First-principles data

r²SCAN+rVV10 run on monoclinic Tl3SbO3 [Pc] finished: volume of the conventional unit cell = 314.7 Å³, number of atoms in the cell = 14
HSE06 hybrid DFT run on rhombohedral Rb3LuBr6 [R-3] finished: volume of the conventional unit cell (hexagonal axes, 30 atoms) = 1252 Å³, volume per atom = 41.74 Å³
r²SCAN+rVV10 run on monoclinic CaCo2SiO6 [C2/m] finished: volume of the conventional unit cell (20 atoms) = 214.0 Å³
r2SCAN meta-GGA run on RhPtGe [F-43m] finished: volume of the conventional unit cell (12 atoms) = 190.3 Å³, volume per atom = 15.86 Å³
r²SCAN+rVV10 run on Mn3AlB4 [Pmmm] (remark: doubtful) finished: volume of the conventional unit cell = 70.89 Å³, number of atoms in the cell = 8
r²SCAN+rVV10 run on hexagonal BaZrSe3 [P63/mmc] finished: volume of the conventional unit cell = 283.7 Å³, number of atoms in the cell = 10, volume per atom = 28.37 Å³
r2SCAN meta-GGA run on monoclinic MgPd4Sb [C2/m] finished: volume of the conventional unit cell (Z = 2) = 193.6 Å³, volume per atom = 16.13 Å³
RPBE run on AlAs finished: volume of the conventional unit cell = 192.3 Å³, number of atoms in the cell = 8, volume per atom = 24.04 Å³
r²SCAN+U+rVV10 run on trigonal RbPbMn2Br8 [P-3] finished: volume of the conventional unit cell (12 atoms) = 395.6 Å³, volume per atom = 32.97 Å³
r2SCAN meta-GGA run on CrThS3 [Pnma] finished: volume of the conventional unit cell = 416.4 Å³, number of atoms in the cell = 20
MS0 run on hexagonal La2YLuO6 [P-6m2] finished: volume of the conventional unit cell = 201.7 Å³, number of formula units Z = 1
SCAN+rVV10 run on WVS3Te [P3m1] finished: volume of the conventional unit cell = 116.7 Å³, number of formula units Z = 1